Compound  Symmetry  Case  Method  Surface electron affinity [eV]
rhombohedral ordered PbS0.5Te0.5 (11-20)  R3m, #160  10.6 Å slab  r²SCAN+rVV10+SOC  3.71
layered perovskite La2Li2O10Ti3 (101)  -  top layer Li, then O, from the bulk band edges  HSE06  3.32